First-principles data

Mo3W2Nb (Cmmm, No. 65), neutral W-on-Mo antisite defect (next to 4 Mo and 4 W), 36-atom cell by hybrid DFT (HSE06) → D(E) averaged from about 0.4 eV below to about 0.4 eV above E_F 0.344 states/eV per atom